Computed values

Calculations on NaAlPo2 (space group I4/mcm, no. 140) with r2SCAN+rVV10 shifted to the HSE06 gap yield a n(E ⊥ c) at 589 nm of 3.42 and a refractive index n in the crystallographic c direction at λ = 589 nm of 3.70. Calculations on TiP2Se6 (space group Fdd2, no. 43) with r2SCAN+rVV10 shifted to the HSE06 gap yield a real part of the refractive index for E ∥ a at 589 nm of 3.15, a refractive index n along [010] at λ = 589 nm of 3.46 and a refractive index n in the crystallographic c direction at λ = 589 nm of 3.78.